Crystal  Space group  Case  Functional  Remark  Result
lead diselenide  Pa-3, #205  -  r2SCAN meta-GGA  without LO-TO splitting  highest phonon wavenumber at q = 0 (without LO–TO splitting) 270 cm^-1
In₂Ga₃AlAs₆  C222, #21  +3% equibiaxial strain in (001), other strain components zero  HSE06 hybrid DFT  doubtful: two programs disagree under PBEsol  E_strained − E_unstrained 19.05 meV/atom
La₂PuO₆  Immm, #71  -  r2SCAN meta-GGA  -  total magnetic moment per atom 0.22 μB/atom
LiLa₄AuO₈  Cmmm, #65  p-type transport  r²SCAN+SOC  -  thermoelectric power (TEP) at 600 K with doping of 1e+18 per cubic centimetre 768 uV/K; thermoelectric power (TEP) at 600 K with doping of 1e+19 per cubic centimetre 570 uV/K; thermoelectric power (TEP) at 600 K with doping of 1e+20 per cubic centimetre 371 uV/K; thermoelectric power (TEP) at 600 K with doping of 1e+21 per cubic centimetre 175 uV/K